DFT results

Task: estimate the r2SCAN result for Ba(N3)Cl [P21/m].
Answer: avg. on-site spring constant k of Ba 77 N/m, avg. on-site spring constant k of N 691 N/m and avg. on-site spring constant k of Cl 50 N/m

Q: What does r2SCAN give for RbSeF5 [Pnma]?
A: The electron density-of-states effective mass is 1.3 m₀, the electron effective density of states (Nc) at 300 K is 3.6e+19 per cm³, the energy difference between the first and second conduction bands is 0.51 eV, the effective mass of holes is 18 m₀, the m_dh* is 17 m₀ and the effective density of states in the valence band at 300 K is 1.7e+21 per cm³.

Q: What does r2SCAN give for ScRu6Ga5 [Immm]?
A: The Sc atomic magnetic moment μ(Sc) is -0.03 Bohr magnetons.

Task: estimate the r2SCAN result for Co3NiSi4 [R3].
Answer: elastic constant C11 407 GPa, elastic constant C12 157 GPa, elastic constant C13 152 GPa, elastic constant C33 408 GPa, elastic constant C44 110 GPa and elastic constant C14 -1.9 GPa